compound & symmetry & theory & result \\
\hline
Hf$_{2}$Mn$_{3}$Ge & P6$_{3}$/mmc & r²SCAN & energy above hull 50 meV/atom; cohesive energy 4.74 eV/atom; states at Fermi level 0.47 per eV per atom; unenhanced Sommerfeld coefficient 6.60 mJ/(mol K²); density 10.23 g/cm³; formation energy with spin-orbit coupling -0.364 eV/atom \\
Sc2Rh4ZnSn & R-3m & r²SCAN & energy above hull 0.0 meV/atom; cohesive energy 5.24 eV/atom; states at Fermi level 0.15 per eV per atom; unenhanced Sommerfeld coefficient 2.72 mJ/(mol K²); density 9.16 g/cm³; formation energy with spin-orbit coupling -0.912 eV/atom \\
BaY$_{2}$In$_{2}$ & P4/mbm & r²SCAN & energy above hull 89 meV/atom; cohesive energy 3.49 eV/atom; states at Fermi level 0.78 per eV per atom; unenhanced Sommerfeld coefficient 9.15 mJ/(mol K²); density 5.84 g/cm³ \\
CaMn$_{2}$Al$_{10}$ & Cmcm & r²SCAN & energy above hull 0.0 meV/atom; cohesive energy 3.65 eV/atom; states at Fermi level 0.39 per eV per atom; unenhanced Sommerfeld coefficient 12.1 mJ/(mol K²); density 3.27 g/cm³ \\
Mn$_{3}$Co$_{4}$As & I4/mmm & r²SCAN & energy above hull 33 meV/atom; cohesive energy 4.13 eV/atom; states at Fermi level 0.39 per eV per atom; unenhanced Sommerfeld coefficient 7.28 mJ/(mol K²); density 8.50 g/cm³ \\
Zr$_{2}$Ti$_{3}$Nb$_{2}$ & C2/m & r²SCAN & energy above hull 110 meV/atom; cohesive energy 5.36 eV/atom; states at Fermi level 1.19 per eV per atom; unenhanced Sommerfeld coefficient 19.60 mJ/(mol K²); density 6.33 g/cm³ \\
BaSrPd & Imma & r²SCAN & energy above hull 30 meV/atom; cohesive energy 3.07 eV/atom; states at Fermi level 0.57 per eV per atom; unenhanced Sommerfeld coefficient 4.02 mJ/(mol K²); density 4.29 g/cm³ \\
BiSn4Te2Se & P2/m & r2SCAN+rVV10 & energy above hull 73 meV/atom; cohesive energy 3.20 eV/atom; states at Fermi level 0.40 per eV per atom; unenhanced Sommerfeld coefficient 7.60 mJ/(mol K²); density 7.04 g/cm³; formation energy with spin-orbit coupling -0.177 eV/atom \\
Y$_{3}$Pd$_{5}$Al & Imma & r²SCAN & energy above hull 2 meV/atom; cohesive energy 4.99 eV/atom; states at Fermi level 0.54 per eV per atom; unenhanced Sommerfeld coefficient 11.43 mJ/(mol K²); density 7.89 g/cm³ \\
Sr$_{2}$WN$_{3}$ & C2/c & r²SCAN & energy above hull 78 meV/atom; cohesive energy 5.36 eV/atom; states at Fermi level 0.25 per eV per atom; unenhanced Sommerfeld coefficient 3.48 mJ/(mol K²); density 6.71 g/cm³; formation energy with spin-orbit coupling -1.034 eV/atom \\
Ta2VSe2S4 & R3m & r2SCAN+rVV10 & energy above hull 30 meV/atom; cohesive energy 5.46 eV/atom; states at Fermi level 0.36 per eV per atom; unenhanced Sommerfeld coefficient 7.74 mJ/(mol K²); density 6.47 g/cm³; formation energy with spin-orbit coupling -1.087 eV/atom \\
Y$_{8}$As$_{4}$PSe$_{3}$ & R$\bar{3}$m & r²SCAN & energy above hull 9 meV/atom; cohesive energy 5.43 eV/atom; states at Fermi level 0.30 per eV per atom; unenhanced Sommerfeld coefficient 11.2 mJ/(mol K²); density 5.49 g/cm³ \\
CaLaAg$_{2}$ & P4/mmm & r²SCAN & energy above hull 26 meV/atom; cohesive energy 3.21 eV/atom; states at Fermi level 0.69 per eV per atom; unenhanced Sommerfeld coefficient 6.48 mJ/(mol K²); density 6.20 g/cm³ \\
PdTl2 & I4/mcm & r²SCAN & energy above hull 5 meV/atom; cohesive energy 2.92 eV/atom; states at Fermi level 0.40 per eV per atom; unenhanced Sommerfeld coefficient 2.85 mJ/(mol K²); density 12.65 g/cm³; formation energy with spin-orbit coupling -0.168 eV/atom \\
Mn$_{2}$Pd$_{8}$Zn & C2/m & r²SCAN & energy above hull 24 meV/atom; cohesive energy 4.07 eV/atom; states at Fermi level 0.48 per eV per atom; unenhanced Sommerfeld coefficient 12.5 mJ/(mol K²); density 10.51 g/cm³ \\
Y$_{9}$Mg$_{5}$Ni$_{4}$ & P4/mmm & r²SCAN & energy above hull 1 meV/atom; cohesive energy 3.80 eV/atom; states at Fermi level 0.75 per eV per atom; unenhanced Sommerfeld coefficient 32.0 mJ/(mol K²); density 4.40 g/cm³ \\
SrCe$_{2}$N$_{3}$ & P6$_{3}$/mmc & r²SCAN & energy above hull 13 meV/atom; cohesive energy 5.50 eV/atom; states at Fermi level 0.76 per eV per atom; unenhanced Sommerfeld coefficient 10.74 mJ/(mol K²); density 6.67 g/cm³ \\
ScZrIrAg & F$\bar{4}$3m & r²SCAN & energy above hull 96 meV/atom; cohesive energy 5.51 eV/atom; states at Fermi level 0.78 per eV per atom; unenhanced Sommerfeld coefficient 7.36 mJ/(mol K²); density 9.83 g/cm³; formation energy with spin-orbit coupling -0.581 eV/atom \\
RbCuAmS$_{3}$ & Cmcm & r2SCAN+rVV10 & energy above hull 0.0 meV/atom; cohesive energy 4.19 eV/atom; states at Fermi level 0.39 per eV per atom; unenhanced Sommerfeld coefficient 5.58 mJ/(mol K²); density 5.54 g/cm³; formation energy with spin-orbit coupling -1.419 eV/atom \\
Tl$_{2}$PuGeTe$_{4}$ & P2/m & r2SCAN+rVV10 & energy above hull 70 meV/atom; cohesive energy 3.37 eV/atom; states at Fermi level 0.14 per eV per atom; unenhanced Sommerfeld coefficient 2.56 mJ/(mol K²); density 7.78 g/cm³; formation energy with spin-orbit coupling -0.532 eV/atom \\
PtAuSe$_{4}$ & C2/m & r2SCAN+rVV10 & energy above hull 47 meV/atom; cohesive energy 3.66 eV/atom; states at Fermi level 0.32 per eV per atom; unenhanced Sommerfeld coefficient 4.56 mJ/(mol K²); density 9.51 g/cm³; formation energy with spin-orbit coupling -0.203 eV/atom \\
Ca$_{5}$Zn$_{2}$Sn & I4/mcm & r²SCAN & energy above hull 8 meV/atom; cohesive energy 2.48 eV/atom; states at Fermi level 0.72 per eV per atom; unenhanced Sommerfeld coefficient 13.52 mJ/(mol K²); density 3.12 g/cm³; formation energy with spin-orbit coupling -0.407 eV/atom \\
CaZr4Se8 & R-3m & r2SCAN+rVV10 & energy above hull 7 meV/atom; cohesive energy 5.37 eV/atom; states at Fermi level 0.35 per eV per atom; unenhanced Sommerfeld coefficient 10.8 mJ/(mol K²); density 5.12 g/cm³ \\
Sc$_{4}$AuAlC$_{2}$ & P$\bar{6}$m2 & r²SCAN & energy above hull 101 meV/atom; cohesive energy 5.41 eV/atom; states at Fermi level 0.46 per eV per atom; unenhanced Sommerfeld coefficient 8.56 mJ/(mol K²); density 5.17 g/cm³; formation energy with spin-orbit coupling -0.615 eV/atom \\